{"formula": "RbLiMn2Cl6", "sg": "C2/c", "xc": "r2SCAN+U+rVV10", "E_hull [meV atom⁻¹]": 100, "mass density [g/cm³]": 2.46}
{"formula": "Tl2InVBr6", "sg": "P-1", "xc": "r2SCAN+U+rVV10", "E_hull [meV atom⁻¹]": 117, "mass density [g/cm³]": 5.47, "SOC-corrected formation energy [eV/atom]": -0.880}